r2SCAN with HSE06 band edges gives Ca_{Pr} in monoclinic Pr2(HPO3)3·H2O (P21/c) (Wyckoff position 4e at (0.09, 0.21, 0.46), chemical potentials fixed by the host's decomposition products) (remark: further charges may be stable) a formation energy with Fermi level at valence band top (charge 0) of 2.40 eV and a formation energy with Fermi level at valence band top (charge -1) of 4.17 eV.
r2SCAN+U gives Tl2PbCu(NO2)6 (Fmmm) a largest spin moment within a sphere of 0.56 μB.
SevenNet-0 (machine-learned potential) gives K3Ag3P2 (R-3m) a volume of 28.4 Å³ per atom.
HSE06 predicts that tetragonal ZrNbIn (I4mm) has a calculated band gap of 0.00 eV.